crystal	space group	functional	50 K vibrational entropy [J/(mol K)]	100 K vibrational entropy [J/(mol K)]	200 K vibrational entropy [J/(mol K)]	298 K vibrational entropy [J/(mol K)]	600 K vibrational entropy [J/(mol K)]	1000 K vibrational entropy [J/(mol K)]	measured
ordered TiGe₀.₅Si₀.₅	P2₁/m	r²SCAN	1.8	10.2	30.6	47.0	79.4	104.4	-
SrLaMgRuO6	Pc	r²SCAN	14	52	137	208	361	483	-
ferric arsenate (FeAsO₄)	Imma	r²SCAN+U	5.4	24.0	68.4	106.8	193.2	264.6	FeAsO4 (phase not stated): standard entropy = 161.54 J/(mol K) (298 K)
SrAgScSe₂S	Cmcm	r²SCAN	33.0	91.2	176.4	232.2	334.2	409.8	-